| Compound | Symmetry | Functional | Volume of the conventional unit cell (hexagonal axes) [Å³] | Number of atoms in the cell |
|---|---|---|---|---|
| TiNbC2 | R-3m | PBEsol | 125.6 | 12 |